First-principles data

According to HSE06 + spin-orbit coupling, ordered Mg0.25Hg0.5Cd0.25Se (I-42m) has an undoped Seebeck coefficient at 600 K of -667 μV K⁻¹ and an undoped Seebeck coefficient at 900 K of -436 μV K⁻¹.

According to r2SCAN shifted to the HSE06 gap + spin-orbit coupling, BiO6SbTe (P-31c) has a calculated onset energy in excess of the band gap Eg of 0.27 eV, an energy at which direct absorption first reaches 10 per micrometre of 2.54 eV, a direct-transition absorption coefficient α(589 nm) of 0.53 per μm and a η_max of an ideal 0.5 μm thick solar cell (direct transitions only) of 16.6 %.

According to r2SCAN + spin-orbit coupling, electrons as charge carriers in copper germanium sulfide (Imm2) (remark: The undoped crystal's own electrons and holes change the coefficient by 10 μV/K or more up to 10¹⁹ per cm³ at 300 K, up to 10²⁰ at 600 K and up to 10²⁰ at 900 K, and the second set's often at heavier doping and lower temperature too. Those values hang on the overlap, and on giving electrons and holes the same relaxation time. r2SCAN can close a real gap. HSE06 gives these bands a gap of 0.65 eV) has a S (300 K, doping 1e+18 cm⁻³) of -8 μV K⁻¹, a S (300 K, doping 1e+19 cm⁻³) of -29 μV K⁻¹, a S (300 K, doping 1e+20 cm⁻³) of -90 μV K⁻¹ and a S (300 K, doping 1e+21 cm⁻³) of -31 μV K⁻¹.

At the r2SCAN level, Hf5Co4Zn (P4/mmm) shows a PDOS(EF) of hafnium 5d orbitals per eV per atom of Hf of 0.51, a PDOS(EF) of cobalt 3d orbitals per eV per atom of Co of 0.16 and a PDOS(EF) of zinc 3d orbitals per eV per atom of Zn of 0.013.

At the r2SCAN level, ordered In0.2Al0.8N (Cmc21) shows a B0 of 195 GPa.

At the r2SCAN level, Sc6InAs2Se3 (C2/m) shows a Sc–As nearest-neighbor distance of 2.69 angstrom, a Sc–Se nearest-neighbor distance of 2.70 angstrom and a Sc–In nearest-neighbor distance of 2.83 angstrom.

According to r2SCAN, Ba2O6SbZn (R-3m) has an energy above the convex hull of 80 meV atom⁻¹, an atomization energy per atom of 4.65 eV atom⁻¹, a mass density of 6.42 g/cm3 and an E_form (SOC) of -2.134 eV atom⁻¹.

According to PBEsol, ordered SnSi1.5Ge0.5C2 (P3m1) (+0.5% uniaxial deformation along [11-20]) has a volume per atom of 14 Å³ per atom.